Calculated properties

Sr2NbSnO6 (#123)
functional: LDA
cell volume V (10 atoms): 131.2 Å³
volume per atom: 13.12 Å³

Mg2AgAu (#123)
functional: PBEsol
cell volume V (Z = 1): 69.62 Å³

Sc2Ge2Te5 (#164)
functional: r2SCAN+rVV10
cell volume V: 256.5 Å³
number of formula units Z: 1
volume per atom: 28.50 Å³

Mg2SnTiO6 (#99)
functional: PBE
cell volume V: 136.8 Å³
number of atoms in the cell: 10
volume per atom: 13.68 Å³

LaTe2 (Pma2)
functional: r2SCAN+rVV10
cell volume V (12 atoms): 384.4 Å³

KSbI4 (#12)
functional: rev-vdW-DF2
cell volume V: 511.3 Å³
number of atoms in the cell: 12

Ca4ZrN3 (P21/m)
functional: r²SCAN
cell volume V: 309.3 Å³
number of formula units Z: 2

Hg2Zn3S5 (#160)
functional: PET-MAD-S 1.6 (machine-learned potential)
cell volume V (hexagonal axes): 660.6 Å³
number of formula units Z: 3

Sm3Cr4Ge2Si2 (#71)
functional: PBE
cell volume V (22 atoms): 415.4 Å³

HfSe2 (P63mc)
functional: BEEF-vdW
cell volume V: 166.6 Å³
number of atoms in the cell: 6
volume per atom: 27.77 Å³

Ca2Lu2Sn2O (#139)
functional: r²SCAN
cell volume V (14 atoms): 348.7 Å³

ScPtAuCu (#47)
functional: PET-OMat-S (machine-learned potential)
cell volume V (Z = 1): 65.09 Å³